{"formula": "monoclinic Pb3ZrHfSnO9", "sg": "Cm", "xc": "GGA-PBEsol", "unit cell volume (Z = 2) [Å³]": 425.2}
{"formula": "tetragonal Ca2RhGaN", "sg": "P4/mmm", "xc": "r²SCAN", "volume of the unit cell (Z = 1) [Å³]": 94.34}
{"formula": "trigonal ordered InGaS0.5Se2.5", "sg": "P-3m1", "xc": "r²SCAN+D3(BJ)", "volume of the unit cell [Å³]": 234.7, "number of atoms in the cell": 10, "volume per atom [Å³]": 23.47}
{"formula": "trigonal Ga2TiS4", "sg": "P-3m1", "xc": "r²SCAN+rVV10", "unit cell volume [Å³]": 142.0, "number of formula units Z": 1, "volume per atom [Å³]": 20.28}